Task: estimate the hybrid DFT (HSE06) result for Cu2HgMnS4 (space group I-42m).
Answer: theoretical spin-resolved band gap (one channel) 2.55 eV

Q: What does hybrid DFT (HSE06) give for Rb2MnSc2Te6 (space group C2/m)?
A: The theoretical spin-resolved band gap (one channel) is 1.52 eV.

Q: What does hybrid DFT (HSE06) give for V4MoS8 (space group P63/mmc)?
A: The theoretical spin-resolved band gap (one channel) is 0.63 eV.

Q: What does hybrid DFT (HSE06) give for CuPt2RhO6 (space group Cmmm)?
A: The theoretical spin-resolved band gap (one channel) is 1.35 eV.